Calculated properties

BaCa3Pd [Pm-3m] by PBEsol → formation energy -0.28 eV/atom
ordered SrSb1.5As0.5P [P1] by PET-OMat-S (machine-learned potential) → formation energy -0.45 eV/atom
Ir3Sn7 [Im-3m] by MS2 (remark: doubtful: it includes the strain energy of another functional's geometry) → formation energy -0.34 eV/atom
ordered NbSeI0.5Cl0.5 [Imm2] by r²SCAN+rVV10 → formation energy -1.10 eV/atom
Au3Ag2In [P-6m2] by HSE06 → formation energy 0.01 eV/atom
Lu2Ru0.25Sn1.75O7 [Fd-3m], randomly substituted solid solution by r²SCAN → formation energy -2.74 eV/atom
ordered MgS0.5Se0.5 [Fmmm] by PBEsol → formation energy -1.37 eV/atom
Co3TeO8 [C2/c] by r²SCAN+U+rVV10 → formation energy -1.00 eV/atom
LuCuO3 [Pnma] by r²SCAN+U → formation energy -2.26 eV/atom
Gd3MgPdCd2Ga2 [Amm2] by r²SCAN → formation energy -0.61 eV/atom
YRh3Al2 [P6/mmm] by HSE06 → formation energy -1.11 eV/atom
NbCoSi [F-43m] by r²SCAN → formation energy -0.64 eV/atom
ordered NaIn0.75Ga0.25S2 [R-3m] by r²SCAN → formation energy -1.07 eV/atom
Au8Zn2Ga [C2/m] by r²SCAN → formation energy -0.13 eV/atom
ScMnInBi3 [P3m1] by r²SCAN+rVV10 → formation energy -0.28 eV/atom
potassium hexahydroxyplumbate (K2Pb(OH)6) [R-3] by r²SCAN → formation energy -1.27 eV/atom